First-principles data

compound & space group & case & theory & result \\
\hline
SrSn2Se3 & - & thin film exposing the (010) face, slab thickness of about 11 Å, surface indexed in the ordered cell & mTASK & ionization energy 4.22 eV \\
cubic NaPaO3 & Pm-3m, cubic & (100)-oriented surface & r²SCAN & surface ionization energy 4.08 eV \\
KSn2Cl5 & I4/mcm & (102) surface, ending in Sn over Cl, from the bulk band edges & HSE06 & surface ionization energy 6.61 eV \\
AgCuIn2Se4 & I-4 & (001) surface, ending in half a plane of Se over CuIn, from the bulk band edges & HSE06 & surface ionization energy 5.17 eV \\
tetragonal ordered SrSe0.5S0.5 & P4/mmm, tetragonal & (100)-oriented surface, a half layer of SrS termination above SrSe, from the bulk band edges & HSE06 & surface ionization energy 4.96 eV \\
monoclinic Gd2MgGeO6 & P21/c, monoclinic & (112)-oriented surface & r²SCAN & surface ionization energy 6.33 eV \\
double perovskite Ca2CoWO6 & - & (001)-oriented surface, 2 O termination above CoW, from the bulk band edges & HSE06 & surface ionization energy 6.58 eV \\
Li3Ba2NbN4 & C2/c & (10-1) surface & r²SCAN & surface ionization energy 2.10 eV \\